Calculations on Na3Co4As4 in I-43m (double counting: fixed, bands: r2scan, kelvin: 600, wavelength: 5000) with r2SCAN+DMFT at 600 K with no U on the anions and a fixed double counting, paramagnetic, from the conductivity under 0.5 eV yield a DMFT plasma energy from the partial conductivity sum rule with a cutoff of 0.5 eV of 3.11 eV.